r2SCAN predicts that CuTl₂AsO₄ (P2₁) has a C44 of 13.7 GPa, a C55 of 9.5 GPa, a C66 of 14.0 GPa, a C15 of 5.8 GPa, a C25 of -0.5 GPa and a C35 of 4.8 GPa.
r2SCAN gives Ac2HfP2N6 (R-3m) an electric field gradient V_zz at Ac of 33.8 ×10²¹ V/m², a η_Q(Ac) of 0.00, an electric field gradient V_zz at Hf of 0.80 ×10²¹ V/m², a η_Q(Hf) of 0.00, a magnitude of the Hf quadrupole coupling constant of 65.1 MHz and a frequency of the uppermost Hf NQR line of 14.0 MHz.
r²SCAN+U predicts that Cu3(PO4)2 (P21/c) has a volume magnetization μ_0M of 0.085 T.
r2SCAN predicts that Be₁₃Zr (Fm-3c) has a mean atomic volume of 8.9 A^3/atom.